Calculations on C12H12Br2Cl2AuN2 (space group No. 2) (+2.4% uniaxial strain along [100]) with rVV10 yield a calculated band gap of 0.00 eV.
Calculations on Ac2FeRhO6 (space group No. 14) with HSE yield a calculated band gap of 2.80 eV.
With r2SCAN+U, we obtain for KCu3Cl6 (space group No. 12) a calculated band gap of 0.00 eV.
With HSE, we obtain for Cd2SnGeN4 (space group No. 7) a calculated band gap of 1.48 eV.